| Formula | Space group | Theory | Remark | Result |
|---|---|---|---|---|
| ScRe2O6 | P21/c | DFT-r2SCAN | - | electrons per atom (filled shells, Sc 3d) 1.1; band centre from the Fermi level (filled shells, Sc 3d) -5.18 eV; electrons per atom (filled shells, Re 5d) 4.5; band centre from the Fermi level (filled shells, Re 5d) -5.21 eV; electrons per atom (filled shells, O 2p) 4.9; band centre from the Fermi level (filled shells, O 2p) -5.55 eV |
| Mg2Mn2S3Se | C2/m | DFT (LDA) | doubtful | mean electron mass 1.31 m_e |
| RbScIn2Cl6 | R-3 | r²SCAN+rVV10 | - | energy above hull 32 meV/atom; cohesive energy 3.69 eV/atom; density 3.11 g/cm³ |
| NiSi2(110) [Fm-3m] grown on InOF(100) [Fddd] | - | r²SCAN+rVV10 | - | shortest distance across 1.66 Å; interface dipole -0.936 eV |
| AcRhSiN | P4/nmm | DFT-r2SCAN | - | unscreened plasma energy of free electrons 3.86 eV; least unscreened plasma energy over polarisations 3.72 eV; lowest plasmon 15.05 eV; sunlight absorbed by an opaque piece 61 %; daylight through a 10 nm film 59 %; width of hyperbolic range 0.00 eV |
| (102) MgZn3Se4 surface | I-42m | DFT-r2SCAN | - | surface energy 0.44 J/m2 |
| EuAuAl6 | P4/mmm | DFT-r2SCAN | - | resistivity times mean free path along worst axis 24.5 ×10⁻¹⁶ Ω m² |
| Y7RhS5 | Cmcm | DFT-r2SCAN | - | field gradient Vzz (Rh) -12.9 ×10²¹ V/m²; field gradient's asymmetry (Rh) 0.50 |